{"formula": "Mg2AlTaO6", "sg": "P4/mmm", "xc": "MACE-MPA-0+D3(BJ) (machine-learned potential)", "cell volume (10 atoms) [Å³]": 113.4}